DFT results

compound; symmetry; system; functional; remark; result; measured
HfIn2Ga; I-4m2; -; PET-OMat-S (machine-learned potential); -; average volume per atom 21.0 Å³ per atom; -
Li4Ba3Sn8; C2/m; hole transport; HSE06 + spin-orbit coupling; -; "max. power factor/τ (T = 300 K) 5.5 ×10¹⁰ W/(m K² s); max. power factor/τ (T = 600 K) 12 ×10¹⁰ W/(m K² s); max. power factor/τ (T = 900 K) 11 ×10¹⁰ W/(m K² s)"; -
NiSi; Pmmn; -; PBEsol; -; ΔHf -0.55 eV atom⁻¹; NiSi (Pnma): formation enthalpy -85.3 kJ/mol (298 K)
LiPaICl4; C2/m; -; r2SCAN+rVV10; -; ΔHf -1.98 eV atom⁻¹; -
double perovskite Sr2CoUO6; -; -; r2SCAN+U; -; avg. spin mag. moment per Co (own + induced) 3 μ_B; -
V3CrFe10; Amm2; -; PBEsol; -; net magnetization 1.33 μ_B/atom; -
SrIn2Al2; I4/mmm; -; r2SCAN; -; "CIELAB lightness L* 82; color coordinate a* 3; CIE 1976 b* coordinate -6; chroma in the CIE L*a*b* colour space 7"; -
Rb3Pr3P4S16; P-1; Mg-on-Pr substitution, on the 2i (0.25, 0.47, 1.0) site; r2SCAN+rVV10 with HSE06 band edges; "further charges may be stable; 4f levels left out"; "charge-state transition level (0/-1) referenced to the VBM 0.75 eV; charge-state transition level (0/-1) under the CBM 2.52 eV"; -
Ba2Ag(PO4)2; P21/c; -; HSE06; -; theoretical E_gap 1.95 eV; -
Sc3Au2Ga4; C2/m; -; r2SCAN; -; "shortest Ga–Ga distance 2.50 Å; Au–Ga nearest-neighbor distance 2.54 Å; Sc–Ga nearest-neighbor distance 2.87 Å; Sc–Au nearest-neighbor distance 2.92 Å"; -
CsAgO; I4/mmm; Ag antisite on the Cs site, optimal growth conditions for forming the defect; r2SCAN+rVV10 with HSE06 band edges; further charges may be stable; "formation energy at the VBM for charge state 0 1.47 eV; formation energy at the VBM for charge state -1 4.30 eV; formation energy at the VBM for charge state -2 7.07 eV"; -
LaAu(CO3)2; C2/c; -; r2SCAN; -; "E above hull 64 meV per atom; E_coh 5.83 eV atom⁻¹; mass density 5.24 g/cm3; formation energy per atom including spin-orbit coupling -1.864 eV atom⁻¹"; -
TiNH; F-43m; shear strain of +3% between the [001] and [110] directions; HSE06; -; lowest q = 0 optical phonon frequency ν_opt (minus sign if imaginary) 187.3 cm⁻¹; -
SrSc2Se4; Pnma; -; r2SCAN+rVV10 shifted to the HSE06 gap; -; "theoretical onset energy in excess of the band gap Eg 0.58 eV; direct-transition absorption onset at α = 10 × 10⁴ cm⁻¹ 2.89 eV; linear absorption coefficient (direct transitions, 589 nm) 0.043 per μm; ideal solar cell efficiency for a 0.5 μm thick absorber with direct absorption only 12.3 %"; -
MgMnV4O12; C2; -; HSE06; -; size of the largest magnetic moment inside any manganese atomic sphere 4.13 μ_B; -
FeCo; P21/m; -; r2SCAN; -; "ρλ product along the least favorable axis 9.59 ×10⁻¹⁶ Ω m²; current spin polarization 73 %"; -